Computed values

At the CHGNet 0.3.0 (machine-learned potential) level, B5NP2As2 (R3m) shows a conventional cell volume (hexagonal axes) of 345.3 Å³ and a number of formula units Z of 3.
At the DFT-r2SCAN level, Ga4InAu (C2/m, #12) shows a conventional cell volume of 466.3 Å³ and a number of atoms in the cell of 24.
At the r2SCAN+rVV10 level, NiCoSb6 (C2/m, #12) shows a conventional cell volume of 749.4 Å³, a number of formula units Z of 4 and a volume per atom of 23.42 Å³.
At the DFT-PBE level, NiAs-type SnPt shows a volume of the conventional unit cell (4 atoms) of 83.58 Å³.
At the DFT-PBEsol level, MoTa2HfC4 (Pmm2, #25) shows a conventional cell volume of 88.28 Å³ and a number of formula units Z of 1.
According to PET-OMat-S (machine-learned potential), WNb4 (I4/m, #87) has a unit cell volume of 178.0 Å³ and a number of formula units Z of 2.
At the MACE-MPA-0 (machine-learned potential) level, AlGaScN3 (P3m1, #156) shows a unit cell volume (6 atoms) of 59.63 Å³ and a volume per atom of 9.939 Å³.
According to vdW-DF-cx, cotunnite (PbCl2) (Pnma, #62) has a cell volume (Z = 4) of 306.8 Å³.
According to vdW-DF-cx, rhombohedral Bi2Se3 (R-3m) has a unit-cell volume (hexagonal axes, 15 atoms) of 424.2 Å³ and a volume per atom of 28.28 Å³.
According to DFT-HSE06, MgCaGe (P4/nmm, #129) has a cell volume of 142.9 Å³ and a number of atoms in the cell of 6.
At the MACE-MPA-0 (machine-learned potential) level, CdZnMg2Li4As4 (I-42m, #121) shows a unit-cell volume of 474.8 Å³, a number of formula units Z of 2 and a volume per atom of 19.78 Å³.
According to DFT-PBEsol, Pt3Zn2Sb (P-3m1) has a volume of the unit cell of 95.87 Å³ and a number of atoms in the cell of 6.
At the DFT-r2SCAN level, Ir4Si3 (R-3m) shows a conventional cell volume (hexagonal axes, 21 atoms) of 291.9 Å³ and a volume per atom of 13.90 Å³.
At the PET-OMAD-S (machine-learned potential) level, Cu2CdSnS2Se2 (C2) shows a volume of the unit cell (16 atoms) of 356.1 Å³ and a volume per atom of 22.26 Å³.
At the DFT-r2SCAN level, fluorite-type PbF2 shows a unit-cell volume of 207.4 Å³ and a number of formula units Z of 4.
At the PET-OMAD-S (machine-learned potential) level, scheelite-type RbTcO4 (I41/a) shows a conventional cell volume (24 atoms) of 445.9 Å³.